DFT results

* orthorhombic FeMn2W2B5 (Cmcm): DFT-r2SCAN density ρ 10.46 g/cm^3, crystal binding energy relative to isolated atoms 6.16 eV atom⁻¹, total DOS at the Fermi energy 0.427 per eV per atom
* ScV2B6 (R-3m): DFT-r2SCAN density ρ 4.65 g/cm^3, crystal binding energy relative to isolated atoms 6.43 eV atom⁻¹, total DOS at the Fermi energy 0.30 per eV per atom